Computed values

1. Ta₂NbMoS₈ (Pmm2): r²SCAN+rVV10 theoretical E_g (with SOC) 0.00 eV
2. Sn₃Te₂Se (P3̄m1): hybrid DFT (HSE06) theoretical E_g (with SOC) 0.12 eV
3. Li₃CePa₂Se₆ (C2/m): DFT (r2SCAN) theoretical E_g (with SOC) 0.00 eV
4. La₂RhAuZn (P2₁/m): DFT (r2SCAN) theoretical E_g (with SOC) 0.00 eV
5. LaAu2In2 (P4/nmm): DFT (r2SCAN) theoretical E_g (with SOC) 0.00 eV
6. Ag₀.₆₂₅Cu₀.₃₇₅GaSe₂ (I4̄2d), random solid solution: hybrid DFT (HSE06) theoretical E_g (with SOC) 1.28 eV, theoretical bowing parameter b of the energy gap 0.30 eV
7. Hg3Te2S (Imm2): hybrid DFT (HSE06) theoretical E_g (with SOC) 0.05 eV
8. MgSe0.889S0.111 (F-43m), random alloy: hybrid DFT (HSE06) theoretical E_g (with SOC) 3.60 eV, theoretical bowing parameter b of the energy gap 0.60 eV
9. Hf₆PdIn₂ (P6̄2m): DFT (r2SCAN) theoretical E_g (with SOC) 0.00 eV
10. ScZrTe4 (P2/m): r²SCAN+rVV10 theoretical E_g (with SOC) 0.00 eV
11. CuB₀.₇₅In₀.₂₅Se₂ (I4̄2d), random solid solution: hybrid DFT (HSE06) theoretical E_g (with SOC) 2.08 eV
12. Y2WMoC3 (Cm): DFT (r2SCAN) theoretical E_g (with SOC) 0.00 eV
13. Sc2GaSn (P21/m): DFT (r2SCAN) theoretical E_g (with SOC) 0.00 eV
14. Ca₂Ir₂GaSi (P4mm): DFT (r2SCAN) theoretical E_g (with SOC) 0.00 eV
15. Mg₄RhPt₂ (R3̄m): DFT (r2SCAN) theoretical E_g (with SOC) 0.00 eV
16. LaRu2Sn2B (P4/mmm): DFT (r2SCAN) theoretical E_g (with SOC) 0.00 eV
17. YCo₆Sn₆ (P6/mmm): DFT (r2SCAN) theoretical E_g (with SOC) 0.00 eV
18. YPd₄Au (F4̄3m): DFT (r2SCAN) theoretical E_g (with SOC) 0.00 eV
19. La₂Pt₃ZnP₄ (P4̄m2): DFT (r2SCAN) theoretical E_g (with SOC) 0.00 eV
20. Au₅GeBi (P4/mmm): hybrid DFT (HSE06) theoretical E_g (with SOC) 0.00 eV
21. Ge₀.₇₅₅Si₀.₂₄₅ (Fd3̄m), random solid solution: hybrid DFT (HSE06) theoretical E_g (with SOC) 0.97 eV, theoretical minimum vertical gap between the valence and conduction bands 1.59 eV, theoretical bowing parameter b of the energy gap 0.20 eV
22. La₄Bi₂SbN₂ (C2/m): r²SCAN+rVV10 theoretical E_g (with SOC) 0.00 eV
23. Sr₂Au₃Al₄Si (P4̄m2): DFT (r2SCAN) theoretical E_g (with SOC) 0.00 eV
24. Li3Ba2GaBi4 (P-4m2): hybrid DFT (HSE06) theoretical E_g (with SOC) 0.00 eV
25. Ca₂ReN₃ (C2/c): hybrid DFT (HSE06) theoretical E_g (with SOC) 0.00 eV
26. Tl₅Cd₂Cl₁₂ (C2/m): r²SCAN+rVV10 theoretical E_g (with SOC) 0.00 eV
27. Zr₄IrAu (P4/mmm): DFT (r2SCAN) theoretical E_g (with SOC) 0.00 eV
28. CrAu₈In₂ (Immm): DFT (r2SCAN) theoretical E_g (with SOC) 0.00 eV
29. Ca₂Au₂Zn (Immm): DFT (r2SCAN) theoretical E_g (with SOC) 0.00 eV
30. W₈Fe (I4/mmm): DFT (r2SCAN) theoretical E_g (with SOC) 0.00 eV
31. HfTi₂NiPd₃As₄ (Pm): DFT (r2SCAN) theoretical E_g (with SOC) 0.00 eV
32. Sc3GaTe2 (C2/m): hybrid DFT (HSE06) theoretical E_g (with SOC) 0.00 eV